DFT results

- bixbyite scandium oxide, Zn interstitial (Zn_i): r2SCAN with HSE06 band edges (remark: further charges may be stable) full width at half maximum of the emission band at 300 K for hole capture at charge 0 0.68 eV
- Ni2Ca3Ge2 [Pbcm]: r²SCAN shortest Ni–Ge bond length 2.43 angstrom, shortest Ca–Ni bond length 2.86 angstrom, shortest Ca–Ge bond length 2.91 angstrom
- osmium hexafluoride [Pnma]: r2SCAN+rVV10 c-axis electron effective mass 37 m0
- ReSrO4Cl [C2/m]: r²SCAN electron band mass 3.00 m0
- vertical CdPSe3/BiClTe heterostructure of monolayers: HSE06 with r2SCAN's spin-orbit shift calculated bandgap of BiClTe 1.54 eV, calculated bandgap of CdPSe3 2.37 eV
- monolayer MoTe2 on TaS2: r2SCAN+rVV10 with HSE06 band edges (remark: this method failed a lab check: a barrier's change between two contacts, against spectra) n-type barrier height 1.39 eV, p-type barrier height -0.0183 eV
- GaRh2 [Pnma]: r²SCAN Vzz(Ga) 4.03 ×10²¹ V/m², EFG asymmetry parameter η at the Ga site 0.24, magnitude of CQ(Ga) 16.7 MHz, position of the highest-frequency peak in the gallium NQR spectrum 8.42 MHz
- Ta2WCu [P4/mmm]: r²SCAN Vzz(Ta) 7.52 ×10²¹ V/m², EFG asymmetry parameter η at the Ta site 0.00, magnitude of CQ(Ta) 576 MHz, position of the highest-frequency peak in the tantalum NQR spectrum 124 MHz, Vzz(W) 8.50 ×10²¹ V/m², EFG asymmetry parameter η at the W site 0.00
- ZnPt6Pd2 [P42/mnm]: r²SCAN density of states at the Fermi level 0.93 per eV per atom
- IrHg2Br8 [C2/m]: r2SCAN+rVV10 shifted to the HSE06 gap RI at 589 nm (vibration direction 26° from a) 1.49, refractive index along the b axis at 589 nm 2.07, 589 nm refractive index for polarization 25° off the c-axis 2.34
- PdRuZr2Sb2 [I-42d]: HSE06 + SOC intrinsic S at 600 K 37 μV/K, intrinsic S at 900 K -8 μV/K
- Pd12InSn3 [P4/mmm]: r²SCAN Pd 4d orbital occupancy per atom 9.4, occupied Pd 4d band centre relative to EF -2.58 eV, In 5s orbital occupancy per atom 1.1, occupied In 5s band centre relative to EF -5.82 eV, In 5p orbital occupancy per atom 1.9, occupied In 5p band centre relative to EF -3.57 eV
- Cu4BaAs2 [R-3m]: r²SCAN minimum optical phonon frequency ω_min at the Γ point (imaginary modes negative) 48.72 cm⁻¹
- PtPdYLa [Amm2]: r²SCAN (remark: metallic, and in good metals electrons carry most of the heat) κe (Wiedemann–Franz, 300 K) 35 W m-1 K-1, K/G 3.22, longitudinal sound velocity 3.68 km s⁻¹, transverse sound velocity 1.72 km s⁻¹, average sound velocity 1.94 km s⁻¹, Debye temp. 201 K, glass limit of κ_lat 0.48 W m-1 K-1
- Hf4C2O [C2/m]: r²SCAN ħω_p (intraband, unscreened) 3.44 eV, smallest principal Drude plasma energy ħω_p 2.60 eV, lowest bulk plasmon energy 16.53 eV, solar-weighted absorptance of an optically thick sample 53 %, T_vis of a 10 nm film 32 %, bandwidth of hyperbolic dispersion 0.00 eV
- EuPdCd [Pnma]: r²SCAN Eu 5d orbital occupancy per atom 1.8, occupied Eu 5d band centre relative to EF -2.35 eV, Eu 4f orbital occupancy per atom 6.8, occupied Eu 4f band centre relative to EF -0.37 eV, Pd 4d orbital occupancy per atom 9.5, occupied Pd 4d band centre relative to EF -2.96 eV
- VNb3C2As2 [P3m1]: r²SCAN resistivity × MFP, worst axis 13.7 ×10⁻¹⁶ Ω m²
- scheelite-type SrMoO4(001) with an Ag(001) overlayer: r2SCAN+rVV10 (remark: this method failed a lab check: a work of adhesion's change between two substrates) interface separation energy 0.52 J/m2, work of adhesion Wad (at most 2γ_metal) 0.52 J/m2, contact angle θ 127 °
- P-4m2 AlInAs2(100) [zincblende (110)] on top of Cmcm MgTi2O5(001): r2SCAN+rVV10 with HSE06 band edges ΔEv (AlInAs2 relative to MgTi2O5) 3.90 eV, ΔEc (AlInAs2 relative to MgTi2O5) 0.849 eV
- Ga2RbCsAs2O7 [Imm2]: r2SCAN + SOC r2SCAN+SOC band gap 4.14 eV
- Ti4HfSe8 [R-3m]: HSE06 highest Ti on-site moment magnitude within atom-centered spheres 0.73 Bohr magnetons
- Ag6SbAsS6 [R3]: r²SCAN mh* (ab plane) 0.46 m0, c-axis hole effective mass 1.1 m0
- C2/m As2Te3(001) covered by Pnma PtSi(100): r2SCAN+rVV10 with HSE06 band edges (remark: this method failed a lab check: a barrier's change between two metals on one substrate) n-type barrier height 0.26 eV, p-type barrier height 0.41 eV
- Y2Ag2Se3S [Cm]: r²SCAN stiffness coefficient c46 -1.2 GPa